Simulation summary

tetragonal Mg3Y2Hf (P4/mmm) was studied in hybrid DFT (HSE06), where its lowest zone-center optical phonon frequency (negative if imaginary) equals 75.59 cm⁻¹.
C4H6O (C2/c) was studied in HSE06+D3(BJ), where its lowest zone-center optical phonon frequency (negative if imaginary) equals 41.47 cm⁻¹.
tetragonal CuAg (I41/amd) was studied in HSE12s, where its lowest zone-center optical phonon frequency (negative if imaginary) equals 107.3 cm⁻¹.
Within DFT (r2SCAN), orthorhombic Ca3ZnO4 (Cmmm) (ε_[001] = -0.8%, uniaxial) is found to have a lowest zone-center optical phonon frequency (negative if imaginary) of -53.33 cm⁻¹, an ε∞ (isotropic average) of 3.866 and a long-wavelength index of refraction (isotropic average) of 1.966.
Within DFT (r2SCAN), orthorhombic Na2AgCl3 (Immm) (biaxially strained by +2% in the (001) plane, cell otherwise fixed) is found to have a lowest zone-center optical phonon frequency (negative if imaginary) of 56.64 cm⁻¹.
Within PET-OMat-S (machine-learned potential), orthorhombic Cs4Cu3Ag (Pmm2) is found to have a lowest zone-center optical phonon frequency (negative if imaginary) of 18.44 cm⁻¹.
Within DFT (r2SCAN), cubic Al3Pt (Pm-3m) is found to have a lowest zone-center optical phonon frequency (negative if imaginary) of 112.9 cm⁻¹.
rhombohedral HgCN2 (R-3m) was studied in DFT (LDA), where its lowest zone-center optical phonon frequency (negative if imaginary) equals 143.1 cm⁻¹.
Within PET-OMAD-S (machine-learned potential), tetragonal HfNbCu2Si4 (P4mm) is found to have a lowest zone-center optical phonon frequency (negative if imaginary) of 117.8 cm⁻¹.
Within DFT-PBEsol, monoclinic Sn3Zn2SeSTe3 (Cm) (in the Pb3Zn2SeSTe3 lattice) is found to have a lowest zone-center optical phonon frequency (negative if imaginary) of 26.86 cm⁻¹.
tetragonal MgCeSn (I4/mmm) (ε_biax = +1% in the (100) plane) was studied in DFT-PBEsol, where its lowest zone-center optical phonon frequency (negative if imaginary) equals 60.14 cm⁻¹.
tetragonal In7NP6 (I-4m2) was studied in DFT (r2SCAN), where its lowest zone-center optical phonon frequency (negative if imaginary) equals 42.53 cm⁻¹.